DFT results

| formula | symmetry | theory | shortest Pt–Cu bond length [Å] | first-neighbor distance r(Pt–Pt) [Å] | shortest Rh–Pt bond length [Å] |
|---|---|---|---|---|---|
| Rh2Pt6Cu | C2/m | DFT-r2SCAN | 2.68 | 2.69 | 2.69 |